First-principles data

Compound	Symmetry	Theory	Result
SrBiCuTe3	P21/m	r²SCAN+rVV10	elastic stiffness constant C44 16.1 GPa; elastic stiffness constant C55 16.5 GPa; elastic stiffness constant C66 33.8 GPa; elastic stiffness constant C15 -0.7 GPa; elastic stiffness constant C25 -1.2 GPa; elastic stiffness constant C35 -0.1 GPa
Ca2 Hf1 O6 Sc1	No. 14	r²SCAN	elastic stiffness constant C46 0.3 GPa
Ag2 Bi5 Sr5	No. 12	r²SCAN+rVV10	elastic stiffness constant C46 -3.1 GPa
Pd2InGa5	Immm	r²SCAN	elastic stiffness constant C44 39.5 GPa; elastic stiffness constant C55 3.0 GPa; elastic stiffness constant C66 31.3 GPa
Cu2 Pt1 Sc2	No. 71	r²SCAN	elastic stiffness constant C11 176 GPa; elastic stiffness constant C12 137 GPa; elastic stiffness constant C13 105 GPa; elastic stiffness constant C22 156 GPa; elastic stiffness constant C23 81.3 GPa; elastic stiffness constant C33 152 GPa
Mn6 Si6 Ti1	No. 191	r²SCAN	elastic stiffness constant C11 351 GPa; elastic stiffness constant C12 80.1 GPa; elastic stiffness constant C13 71.1 GPa; elastic stiffness constant C33 406 GPa; elastic stiffness constant C44 114 GPa
CaLa2Cu4Si4	Immm	r²SCAN	elastic stiffness constant C44 59.3 GPa; elastic stiffness constant C55 56.4 GPa; elastic stiffness constant C66 49.2 GPa
Pt1 Zn4 Zr5	No. 123	r²SCAN	elastic stiffness constant C11 147 GPa; elastic stiffness constant C12 113 GPa; elastic stiffness constant C13 111 GPa; elastic stiffness constant C33 148 GPa; elastic stiffness constant C44 57.8 GPa; elastic stiffness constant C66 58.6 GPa
Cu2Sc2O5	Pna21	r²SCAN and HSE06	elastic stiffness constant C44 64.9 GPa; elastic stiffness constant C55 83.4 GPa; elastic stiffness constant C66 40.1 GPa
Bi3FeO7	P21	r²SCAN+U and PBEsol+U	elastic stiffness constant C44 65.7 GPa; elastic stiffness constant C55 56.8 GPa; elastic stiffness constant C66 53.2 GPa; elastic stiffness constant C15 9.0 GPa; elastic stiffness constant C25 -3.9 GPa; elastic stiffness constant C35 5.3 GPa
Au1 Br2 Cl2 K1	No. 15	r²SCAN+rVV10	elastic stiffness constant C44 18.2 GPa; elastic stiffness constant C55 6.2 GPa; elastic stiffness constant C66 6.1 GPa; elastic stiffness constant C15 3.3 GPa; elastic stiffness constant C25 -0.7 GPa; elastic stiffness constant C35 -1.7 GPa
Fe1 O12 P3 Ti1 Zn1	No. 161	r²SCAN+U	elastic stiffness constant C11 256 GPa; elastic stiffness constant C12 120 GPa; elastic stiffness constant C13 91.7 GPa; elastic stiffness constant C33 211 GPa; elastic stiffness constant C44 43.2 GPa; elastic stiffness constant C14 -2.9 GPa
B1 Ba1 Li1 S3	No. 14	r²SCAN	elastic stiffness constant C46 5.1 GPa
Ag2 O7 P2 Pd1	No. 15	r²SCAN	elastic stiffness constant C11 119 GPa; elastic stiffness constant C12 55.1 GPa; elastic stiffness constant C13 82.9 GPa; elastic stiffness constant C22 66.2 GPa; elastic stiffness constant C23 57.6 GPa; elastic stiffness constant C33 112 GPa
La4Co3CrO12	P-1	r²SCAN+U	elastic stiffness constant C24 -0.5 GPa; elastic stiffness constant C25 -1.1 GPa; elastic stiffness constant C26 -0.6 GPa; elastic stiffness constant C34 -1.9 GPa; elastic stiffness constant C35 9.8 GPa; elastic stiffness constant C36 3.2 GPa
Ga2SeS2	Cc	r²SCAN	elastic stiffness constant C46 -2.1 GPa
elemental rubidium (Rb)	No. 139	r²SCAN	elastic stiffness constant C11 3.0 GPa; elastic stiffness constant C12 2.5 GPa; elastic stiffness constant C13 2.4 GPa; elastic stiffness constant C33 3.2 GPa; elastic stiffness constant C44 1.8 GPa; elastic stiffness constant C66 1.9 GPa
Y4MgRu2Cu	R-3m	r²SCAN	elastic stiffness constant C11 126 GPa; elastic stiffness constant C12 66.7 GPa; elastic stiffness constant C13 67.0 GPa; elastic stiffness constant C33 124 GPa; elastic stiffness constant C44 32.2 GPa; elastic stiffness constant C14 1.4 GPa
Al2 Ba3 Ga2	No. 71	r²SCAN	elastic stiffness constant C11 74.1 GPa; elastic stiffness constant C12 11.3 GPa; elastic stiffness constant C13 9.0 GPa; elastic stiffness constant C22 52.4 GPa; elastic stiffness constant C23 26.3 GPa; elastic stiffness constant C33 35.9 GPa
LuNiAl	P-62m	r²SCAN	elastic stiffness constant C11 151 GPa; elastic stiffness constant C12 72.6 GPa; elastic stiffness constant C13 102 GPa; elastic stiffness constant C33 124 GPa; elastic stiffness constant C44 72.0 GPa
C2 Nb1 V1	No. 166	r²SCAN	elastic stiffness constant C11 548 GPa; elastic stiffness constant C12 134 GPa; elastic stiffness constant C13 155 GPa; elastic stiffness constant C33 559 GPa; elastic stiffness constant C44 232 GPa; elastic stiffness constant C14 20.5 GPa
Cr2Te2Se	R-3m	r²SCAN+rVV10	elastic stiffness constant C11 106 GPa; elastic stiffness constant C12 26.0 GPa; elastic stiffness constant C13 19.5 GPa; elastic stiffness constant C33 36.6 GPa; elastic stiffness constant C44 16.0 GPa; elastic stiffness constant C14 -6.7 GPa
Sb1 Se1 Sn1	No. 166	r²SCAN+rVV10	elastic stiffness constant C11 81.6 GPa; elastic stiffness constant C12 30.4 GPa; elastic stiffness constant C13 14.5 GPa; elastic stiffness constant C33 30.3 GPa; elastic stiffness constant C44 11.8 GPa; elastic stiffness constant C14 2.3 GPa
C1 Ge2 Ir2 La2	No. 12	r²SCAN	elastic stiffness constant C44 83.9 GPa; elastic stiffness constant C55 37.0 GPa; elastic stiffness constant C66 46.9 GPa; elastic stiffness constant C15 -4.9 GPa; elastic stiffness constant C25 4.0 GPa; elastic stiffness constant C35 -24.8 GPa